DFT results

Task: estimate the r2SCAN meta-GGA result for GdYAl2O6 (P21/m).
Answer: volume of the unit cell 205.6 Å³ and number of atoms in the cell 20

Q: What does r2SCAN meta-GGA give for C2 Mo1 Zr1 (R-3m)?
A: The volume of the conventional unit cell (hexagonal axes, Z = 3) is 138.1 Å³.

Task: estimate the DFT (PBEsol) result for Cu4 Fe1 Mn2 Pt1 (Pmm2).
Answer: conventional cell volume (Z = 1) 99.13 Å³

Q: What does r2SCAN meta-GGA give for Ag2 Pd1 Te1 (Cmcm)?
A: The unit cell volume is 330.7 Å³, the number of formula units Z is 4 and the volume per atom is 20.67 Å³.

Task: estimate the DFT (PBEsol) result for Sc2Te3 (P21/m).
Answer: unit-cell volume 287.6 Å³ and number of atoms in the cell 10

Task: estimate the DFT (PBEsol) result for Al1 Cu6 In1 (P-6m2).
Answer: unit-cell volume 102.6 Å³ and number of atoms in the cell 8

Task: estimate the r2SCAN+rVV10 result for calcium dicarbide (Immm).
Answer: unit cell volume (12 atoms) 125.2 Å³

Task: estimate the r2SCAN meta-GGA result for Hf1 N3 Ru1 Zr1 (P3m1).
Answer: unit cell volume 66.22 Å³, number of atoms in the cell 6 and volume per atom 11.04 Å³

Q: What does vdW-DF3-opt2 give for TiIrRhAl (I-4m2)?
A: The volume of the conventional unit cell is 113.6 Å³ and the number of formula units Z is 2.

Q: What does r2SCAN meta-GGA give for Ag5 Mg2 Zn5 (C2/m)?
A: The volume of the unit cell is 385.4 Å³ and the number of formula units Z is 2.

Q: What does r2SCAN meta-GGA give for As4 Cd1 Ge2 Mg1 (I-4)?
A: The unit cell volume is 399.2 Å³ and the number of atoms in the cell is 16.

Task: estimate the DFT-LDA result for HgTe (F-43m).
Answer: cell volume V (8 atoms) 269.0 Å³

Task: estimate the HSE06 hybrid DFT result for pyrite-type SnO2 (Pa-3).
Answer: cell volume (12 atoms) 131.6 Å³ and volume per atom 10.97 Å³

Task: estimate the WC result for La5 O9 Sc1 (R3).
Answer: unit cell volume (hexagonal axes, Z = 3) 702.0 Å³

Q: What does r2SCAN+rVV10 give for wurtzite magnesium telluride (P6_3mc)?
A: The unit cell volume (4 atoms) is 133.8 Å³ and the volume per atom is 33.45 Å³.

Q: What does r2SCAN meta-GGA give for Ce1 Ir1 (Cmcm)?
A: The cell volume V (8 atoms) is 174.6 Å³.

Task: estimate the DFT-LDA result for silicon monoselenide (P6_3mc).
Answer: unit cell volume 98.11 Å³ and number of formula units Z 2

Q: What does DFT (PBEsol) give for N3 Ti1 V1 Zr1 (Imm2)?
A: The cell volume (Z = 2) is 119.2 Å³.

Q: What does r2SCAN+rVV10 give for Br6 La1 Na3 (R3)?
A: The unit cell volume (hexagonal axes, Z = 3) is 944.1 Å³.

Q: What does r2SCAN+rVV10 give for Ca4Ag4Bi4Ge4(OH)3Se14Cl (P-1)?
A: The cell volume V is 1601 Å³, the number of formula units Z is 2 and the volume per atom is 21.64 Å³.

Q: What does DFT (PBEsol) give for Ca2 Ge5 La3 (C222_1)?
A: The conventional cell volume (80 atoms) is 2057 Å³ and the volume per atom is 25.71 Å³.

Task: estimate the r2SCAN+SOC result for Au2 Ge2 Th1 (P4/nmm).
Answer: cell volume V (10 atoms) 204.8 Å³

Task: estimate the PET-OMAD-S (machine-learned potential) result for Ga2 In1 P3 (P3m1).
Answer: volume of the conventional unit cell (6 atoms) 131.1 Å³ and volume per atom 21.85 Å³

Q: What does r2SCAN+rVV10 give for bismuth oxysulphide (Pnnm)?
A: The volume of the unit cell (10 atoms) is 176.6 Å³ and the volume per atom is 17.66 Å³.